Calculated properties

crystal & space group & functional & permittivity at 633 nm (ε1) & permittivity at 633 nm (ε2) \\
\hline
SnSbAs & P3m1 & r2SCAN+rVV10 & -39 & 15 \\
Ca2Ni2Ga3 & C2/m & DFT-r2SCAN & -0.52 & 15 \\
AgRhSnS$_3$ & Cmcm & DFT-r2SCAN & 9.8 & 13 \\
YScPdZn & F-43m & DFT-r2SCAN & -4.7 & 7.7 \\
Ag8Ga2Al3 & C2/m & DFT-r2SCAN & -11 & 26 \\
Mg$_3$In$_4$Sn & C2/m & DFT-r2SCAN & -26 & 14 \\
SrMg$_2$In$_3$ & Cmcm & DFT-r2SCAN & -14 & 30 \\
EuRh$_2$P$_2$ & I4/mmm & DFT-r2SCAN & -0.61 & 16 \\